Simulation summary

the La-Cu-Sn compound LaCuSn2 (Cmcm) was studied in MACE-MPA-0 (machine-learned potential), where its cell volume V (Z = 4) equals 396.2 Å³ and its volume per atom equals 24.76 Å³.
cubic BZO (Pm-3m) was studied in MACE-MPA-0 (machine-learned potential), where its unit cell volume (5 atoms) equals 77.12 Å³.
Within LDA, strontium tin bromide (SrSnBr6) (Fm-3m) is found to have a volume of the unit cell of 1348 Å³, a number of atoms in the cell of 32 and a volume per atom of 42.11 Å³.
Within OFR2, the Nb-Ru compound Nb2Ru (I4/mcm) is found to have a unit cell volume of 203.6 Å³ and a number of formula units Z of 4.
sodium iodide (NaI3) (I4/mmm) was studied in PBE+D3(BJ), where its unit cell volume equals 299.6 Å³ and its number of atoms in the cell equals 8.
Within r2SCAN+rVV10, AlAsS4 (P-42c) is found to have a volume of the unit cell (Z = 2) of 301.3 Å³ and a volume per atom of 25.11 Å³.
the Mg-Mo-W-Rh compound Mg3Mo2WRh6 (Cmmm) was studied in SOGGA, where its unit cell volume (Z = 2) equals 347.6 Å³.
scandium manganese tin carbide (Sc2MnSnC) (P4/mmm) was studied in r2SCAN, where its unit cell volume equals 85.50 Å³ and its number of atoms in the cell equals 5.
Within r2SCAN, NH4BPO4F (P213) is found to have a unit cell volume of 442.1 Å³ and a number of atoms in the cell of 48.
Within r2SCAN, ordered ScAuSn0.5Ge0.5 (P-4m2) is found to have a unit-cell volume (6 atoms) of 128.2 Å³ and a volume per atom of 21.37 Å³.
Within r2SCAN, Mg3Pb3Se5Te (P3m1) is found to have a cell volume V (Z = 1) of 395.4 Å³ and a volume per atom of 32.95 Å³.
LiYbAg2P2 (P-3m1) was studied in PET-OMat-S (machine-learned potential), where its unit cell volume equals 104.1 Å³ and its number of formula units Z equals 1.
Within PBEsol, cadmium mercury magnesium telluride (Cd2HgMgTe4) (Pmm2) is found to have a unit-cell volume of 272.4 Å³, a number of formula units Z of 1 and a volume per atom of 34.04 Å³.
Ti2NSb (P63/mmc) was studied in PBEsol, where its unit cell volume (8 atoms) equals 113.2 Å³.
Hf3Si3N8 (R-3m) was studied in PBEsol, where its unit cell volume (hexagonal axes) equals 447.2 Å³ and its number of formula units Z equals 3.
Within HSE06, the Nb-Ta-Fe compound NbTa2Fe3 (P4/mmm) is found to have a volume of the unit cell (Z = 1) of 91.41 Å³.